Computed values

## Mn2LaGe2 (I4/mmm)
r²SCAN results
cell volume: 197.3 Å³
number of formula units Z: 2

## Al12Zn2CdNi3 (P4/mmm)
r²SCAN results
unit cell volume (Z = 1): 298.3 Å³

## VInCa2O5 (Ima2)
PBE+U results
conventional cell volume (Z = 4): 489.2 Å³

## Mo5Zn2Mg2N9 (R3m)
GGA-PBEsol results
unit cell volume (hexagonal axes, Z = 3): 530.8 Å³

## MoZrSe8 (P422)
GGA-PBE results
volume of the conventional unit cell (Z = 1): 233.1 Å³

## sodium hydroxide (Cmcm)
r²SCAN+rVV10 results
cell volume (Z = 4): 111.4 Å³
volume per atom: 9.280 Å³

## Na2KAsS4 (I-42m)
GGA-PBEsol results
cell volume V (16 atoms): 409.5 Å³
volume per atom: 25.59 Å³

## SnSrCa2F8 (P4mm)
PBE+D3(BJ) results
volume of the unit cell: 185.4 Å³
number of formula units Z: 1

## LiPtTi4 (P4/mmm)
HSE results
remark: doubtful: it relaxed to a cell whose proportions differ from the given one's by over 8%
cell volume (Z = 1): 99.68 Å³

## RhRuMg2 (Pmmn)
r²SCAN results
conventional cell volume: 120.7 Å³
number of formula units Z: 2
volume per atom: 15.09 Å³

## CoPtFe (P3m1)
PET-OMat-S (machine-learned potential) results
volume of the unit cell (Z = 1): 39.26 Å³

## SnY6Te3S2 (C2/m)
r²SCAN+rVV10 results
conventional cell volume: 633.8 Å³
number of formula units Z: 2

## AlMnLa2Se6 (Fm-3m)
PET-OMat-S (machine-learned potential) results
conventional cell volume (Z = 4): 955.1 Å³
volume per atom: 23.88 Å³

## LuY2LaO6 (P3m1)
SevenNet-0+D3(BJ) (machine-learned potential) results
volume of the unit cell: 139.2 Å³
number of formula units Z: 1

## Al3Zn5La2 (P-4m2)
SOGGA results
volume of the unit cell (Z = 1): 192.1 Å³

## Ni2CoMgB (P4/mmm)
r²SCAN results
volume of the conventional unit cell: 55.15 Å³
number of atoms in the cell: 5